DFT results

crystal & symmetry & system & method & remark & result & measured \\
\hline
Tb2O2S & P-3m1 & electrons & HSE06 hybrid DFT & - & Seebeck coefficient at 600 K (doping 1e+18 per cm³) -586 μV/K; Seebeck coefficient at 600 K (doping 1e+19 per cm³) -389 μV/K; Seebeck coefficient at 600 K (doping 1e+20 per cm³) -202 μV/K; Seebeck coefficient at 600 K (doping 1e+21 per cm³) -76 μV/K & - \\
Ti₃Nb₂C₄(0 0 1) surface & C2/m & 13.1 Å thick film & HSE06 hybrid DFT & - & calculated band gap 0.00 eV & - \\
orthorhombic YPdAl & - & - & r2SCAN meta-GGA & - & electron phonon coupling lambda 0.37; three lowest branches share of lambda 28 %; superconducting temperature 0.13 K; superconducting temperature anisotropic 0.15 K; superconducting temperature by McMillan's formula 0.15 K; superconducting temperature by Allen and Dynes formula 0.15 K & - \\
ZnSnSbP & Cc & at 600 K & r2SCAN+rVV10 & - & lattice thermal conductivity (a) 5.9 W/(m K); lattice thermal conductivity (b) 5.8 W/(m K); lattice thermal conductivity (c) 6.0 W/(m K) & - \\
Na₂Hf(OH)₆ & R3̄ & - & r2SCAN+rVV10 & - & mean Bader basin volume (Na) 8.1 Å³; mean Bader basin volume (Hf) 10.0 Å³; mean Bader basin volume (O) 16.9 Å³; mean Bader basin volume (H) 2.3 Å³ & - \\
Rb₅KCl₆ & C2/m & - & r2SCAN+rVV10 & - & nearest neighbours (K–Cl) 3.17 Å; nearest neighbours (Rb–Cl) 3.24 Å & - \\
Fe23O25 & P-1 & - & r2SCAN+U & - & density 5.63 g/cm³; energy above competing phases 46 meV/atom & Fe0.92O (alloy, wustite, NaCl type, Fm-3m): density 5.624 g/cm³ \\
CsP4N7 & Pnma & - & r2SCAN meta-GGA & - & electron Frohlich coupling 1.55; electron polaron binding 157 meV; hole Frohlich coupling 2.31; hole polaron binding 235 meV & - \\
χ-WCo₃ & - & -3% isotropic strain within the (0001) plane & EAM (force field) & - & lowest optical phonon at the zone centre (negative if imaginary) -90.90 cm⁻¹ & - \\
YRuO₃(0 0 1) surface & Pnma & 2 O termination above O, from the bulk band edges & r2SCAN meta-GGA & - & surface electron affinity 4.08 eV & - \\
Fr₃GeS₃ & C2/m & - & r2SCAN+rVV10 & - & mean Bader charge (Fr) 0.80 e; mean Bader charge (Ge) 1.05 e; mean Bader charge (S) -1.15 e & - \\
Ti₄VFe₃ & P4/mmm & - & r2SCAN meta-GGA & - & plasma frequency 2.91 eV; rms Fermi velocity 2.75 ×10⁵ m/s; resistivity times mean free path 19.3 ×10⁻¹⁶ Ω m²; lowest plasma frequency 2.28 eV; highest plasma frequency 3.17 eV; resistivity times mean free path along best axis 16.0 ×10⁻¹⁶ Ω m² & - \\
NaSrZnBi & F4̄3m & lattice parameters set to NaSrHgBi values & DFT-LDA & - & lowest optical phonon at the zone centre (negative if imaginary) 51.12 cm⁻¹ & - \\
In₃UBr₆ & P2₁/c & - & r2SCAN+U & - & volume 37.1 Å³ per atom & - \\
AgPtF₄ & I4/mcm & - & r2SCAN meta-GGA & - & energy above hull 89 meV/atom; cohesive energy 3.31 eV/atom; density 7.45 g/cm³; formation energy with spin-orbit coupling -1.323 eV/atom & - \\
La₃InO₆ & Cmc2₁ & - & r2SCAN meta-GGA & - & electron Frohlich coupling 2.10; electron polaron binding 130 meV; electron polaron mass 0.87 m_e; mean longitudinal polar phonon 60 meV & - \\
Nb₃Be₃Ga₂ & Cmcm & - & r2SCAN meta-GGA & - & unscreened plasma energy of free electrons 3.02 eV; least unscreened plasma energy over polarisations 2.66 eV; lowest plasmon 19.04 eV; sunlight absorbed by an opaque piece 46 %; daylight through a 10 nm film 25 %; width of hyperbolic range 0.00 eV & - \\
FeAl₂ & P4/mmm & Cu atom occupying a Fe lattice site, 1 in every 8 substituted & r2SCAN meta-GGA & - & density of states within about 0.4 eV of the Fermi level 0.347 states/eV per atom; spin polarisation near the Fermi level -1.89 %; net spin moment of the cell 8.615 μB; largest spin moment on one atom 1.858 μB & - \\
Ca₅Zn₂Bi & I4/mcm & - & r2SCAN meta-GGA & - & net spin moment (with spin-orbit coupling) 1.34 μB per formula unit & - \\
Mn2Pd7Au2 & Imm2 & - & r2SCAN meta-GGA & - & field gradient Vzz (Mn) -1.20 ×10²¹ V/m²; field gradient's asymmetry (Mn) 0.33; quadrupole coupling size (Mn) 9.60 MHz; highest NQR line (Mn) 2.82 MHz & - \\
LiScS₂ & R3̄m & holes & r2SCAN + spin-orbit coupling & - & highest power factor over relaxation time (300 K) 17 ×10¹⁰ W/(m K² s); highest power factor over relaxation time (600 K) 45 ×10¹⁰ W/(m K² s); highest power factor over relaxation time (900 K) 71 ×10¹⁰ W/(m K² s) & - \\
NdMg₁₂ & I4/mmm & - & r2SCAN meta-GGA & - & superconducting temperature at other mu star without 4f moments (0.10) 0.00 K; superconducting temperature at other mu star without 4f moments (0.16) 0.00 K & - \\
Cs₃NpF₆ & C2/m & - & r2SCAN meta-GGA & - & energy above hull 13 meV/atom; cohesive energy 4.56 eV/atom; density 4.91 g/cm³; formation energy with spin-orbit coupling -3.362 eV/atom & - \\
SrDyAl₃O₇ & Cmm2 & - & r2SCAN meta-GGA & 4f levels left out & energy above hull 23 meV/atom; density 4.76 g/cm³ & - \\
Nb₄InSiC₂ & P6̄m2 & neutral Si-site vacancy, 32-site supercell, all Δμ = 0 relative to the elemental phases & PET-OMat-S (machine-learned potential) & - & defect formation energy 1.88 eV & - \\
SrPtCu & P6̄m2 & - & WC & - & volume 21.8 Å³ per atom & - \\
C₆H₁₈Cl₄P₂Re & P2₁/c & - & r2SCAN+rVV10 & - & band centre from the valence band top (filled shells, H 1s) -5.24 eV; electrons per atom (filled shells, Cl 3p) 5.4; band centre from the valence band top (filled shells, Cl 3p) -2.82 eV & - \\
MgZrIrIn & F-43m & B on In's site, in the growth that favours it most & r2SCAN with HSE06 band edges & - & formation energy with Fermi level in mid gap 2.60 eV & - \\
C28H26Mn2N4O10 & P-1 & - & r2SCAN+rVV10 & - & mean spins with what they induce (Mn) 5 μB & - \\
Ti₅Co₄Au & P4/mmm & - & r2SCAN + spin-orbit coupling & - & spin magnetisation 0.37 T & - \\
AgGa₂AsSe₂ & I4̄m2 & - & r2SCAN+rVV10 & - & energy of formation -0.47 eV per atom & - \\
Sc₂Se₂S & C2/m & N atom occupying a Se lattice site, under the most favorable growth conditions for the defect & r2SCAN with HSE06 band edges & - & formation energy with Fermi level in mid gap 1.50 eV & - \\